{"formula": "trigonal CeNb2C3", "sg": "P-3m1, #164", "xc": "r2SCAN, for its lowest face", "surface energy γ [J/m2]": 1.28, "work function [eV]": 3.03}